crystal	space group	case	theory	remark	result
pyrochlore bismuth ruthenate(110) surface	-	terminated by 2 O over BiRu	r2SCAN	-	work function 4.38 eV
Nb2SiTe4	C2/c	no spin	r2SCAN+rVV10	-	formation enthalpy -0.56 eV per atom
barium indium oxide Ba$_8$In$_8$O$_{19}$	Cm	(010) face, terminated by 3 Ba over 4 O, from the bulk band edges	HSE06	-	conduction band minimum below the vacuum level 0.42 eV
InGaZnO$_4$ (IGZO)	P2/m	complex formed by a Zn-on-Ga antisite and a vacancy on the Ga sublattice, an ordered alloy	HSE06	the host may rearrange around Zn_Ga–v_Ga(-1)	metastable (1-/2-) defect level above the top of the valence band 2.24 eV; metastable (1-/2-) defect level below the bottom of the conduction band 0.74 eV
Ca3RhAu2	Pnma	-	r2SCAN	-	Bader partial charge averaged over Ca sites 1.37 e; Bader partial charge averaged over Rh sites -1.15 e; Bader partial charge averaged over Au sites -1.48 e
indium gallium aluminum arsenide InGa$_3$Al$_2$As$_6$	Pmm2	on the lattice of InGa3Al2P6	r2SCAN	-	mean nearest-neighbour distance 2.378 Å; average As-site bond length (4 nearest neighbors) 2.397 Å
intermetallic AuCu$_3$(110) surface	Pmmm	4.3 Å film	PBEsol	-	specific surface energy 1.38 J m⁻²
K3SrNp2O9	P3m1	-	r2SCAN+U	-	magnetic moment 0.07 μ_B/atom
CrSbS	P2$_1$3	-	r2SCAN	-	effective valence band density of states (300 K) 1.3e+20 per cm³; energy offset ΔE to the next same-spin valence band 0.11 eV; energy offset to the valence-band maximum of the other spin channel 0.13 eV
ordered Mn$_2$Ga$_{0.5}$Al$_{0.5}$	P-1	-	r2SCAN	-	% change in a per 1% change in cell volume 0.28; percentage b-axis strain at 1% volumetric strain 0.35; relative change in cell parameter c (%) for a relative volume change of 1% 0.37
Hf$_3$Te$_2$ (001) [I4/mmm]/TiN (100) [Fm-3m] junction	-	-	r2SCAN+rVV10	-	ideal work of separation (W$_{sep}$) 0.647 J m⁻²; d$_{min}$ (film–substrate) 3.11 Å; contact potential difference V$_{CPD}$ 1.33 eV
americium ruthenium oxide Am$_2$Ru$_2$O$_7$	Fd-3m	-	r2SCAN	-	DOS at E$_F$ with SOC 0.32 per eV per atom
La2MgZn5	Cmcm	-	r2SCAN	-	density of states at the Fermi level 0.65 per eV per atom
Re5Fe	Cmmm	-	r2SCAN	-	formation enthalpy 0.11 eV per atom
TlCmTe$_2$	R-3m	-	r2SCAN+rVV10	-	V$_{zz}$ at the Tl nucleus -2.80 ×10²¹ V/m²; Tl quadrupolar asymmetry parameter η$_Q$ 0.00; V$_{zz}$ at the Te nucleus 3.61 ×10²¹ V/m²; Te quadrupolar asymmetry parameter η$_Q$ 0.01
Na$_4$P$_4$O$_{12}$·4H$_2$O	P-1	electron transport	r2SCAN with spin–orbit coupling	-	Seebeck coefficient α for a doping density of 1e+18/cm³ at room temperature -415 μV/K; Seebeck coefficient α for a doping density of 1e+19/cm³ at room temperature -223 μV/K; Seebeck coefficient α for a doping density of 1e+20/cm³ at room temperature -74 μV/K
Bi$_2$O$_2$Te (bismuth oxytelluride)	I4/mmm	-	PBEsol	-	DOS near E$_F$ (about ±0.2 eV) 0.058 states/eV per atom; Voigt–Reuss–Hill shear modulus 38.85 GPa; Young's modulus (Voigt–Reuss–Hill average) 100.5 GPa; elastic stiffness c11 146.7 GPa; elastic stiffness c12 75.17 GPa; elastic stiffness c13 49.79 GPa
bismuth oxide Bi$_4$O$_7$	P-1	electron transport	r2SCAN with spin–orbit coupling	-	Seebeck coefficient α for a doping density of 1e+18/cm³ at 900 K -667 μV/K; Seebeck coefficient α for a doping density of 1e+19/cm³ at 900 K -471 μV/K; Seebeck coefficient α for a doping density of 1e+20/cm³ at 900 K -274 μV/K; Seebeck coefficient α for a doping density of 1e+21/cm³ at 900 K -92 μV/K
CaV$_2$O$_6$ (calcium metavanadate)	C2/m	-	DD-RSH-CAM	-	calculated bandgap energy 6.40 eV
NbRuPd	Cmcm	-	r2SCAN	-	elastic constant C$_{11}$ 294 GPa; elastic constant C$_{12}$ 206 GPa; elastic constant C$_{13}$ 204 GPa; elastic constant C$_{22}$ 331 GPa; elastic constant C$_{23}$ 149 GPa; elastic constant C$_{33}$ 331 GPa
intermetallic Ir$_2$Au	I4/mmm	on the lattice of Ir2Pt	r2SCAN	-	basal-plane ρ$_e$-ph at room temperature 12.32 uOhm cm; phonon-limited electrical resistivity ρ$_c$ at room temperature 11.26 uOhm cm; λ 0.451; electron MFP at room temperature 6.990 nm
Ti2Ni4ZnAl	P-3m1	on the lattice of Hf2Ni4ZnAl	PBEsol	-	DOS near E$_F$ (about ±0.2 eV) 0.833 states/eV per atom; Voigt–Reuss–Hill shear modulus 39.40 GPa; Young's modulus (Voigt–Reuss–Hill average) 106.2 GPa; elastic stiffness c11 185.8 GPa; elastic stiffness c12 101.8 GPa; elastic stiffness c13 74.41 GPa
vanadium selenide V$_3$Se$_4$	P6$_3$/m	-	r2SCAN	-	magnetic moment 0.00 μ_B/atom
zinc molybdenum nitride ZnMoN$_2$	P6$_3$/mmc	-	r2SCAN shifted to the HSE06 gap	-	calculated optical absorption onset relative to E$_g$ 1.39 eV; photon energy at which the direct absorption coefficient reaches 10 μm⁻¹ 2.72 eV; direct contribution to the absorption coefficient at 589 nm 0.00 per μm; ideal PCE at 0.5 μm absorber thickness (direct transitions only) 4.7 %